First-principles data

| Formula | Symmetry | Theory | Highest phonon energy ħω_max [meV] |
|---|---|---|---|
| LiCu2P2 | I4/mmm, No. 139 | r²SCAN | 65 |